Computed values

SevenNet-0+D3(BJ) (machine-learned potential) predicts that ZnO in F-43m has a conventional cell volume (8 atoms) of 97.17 Å³.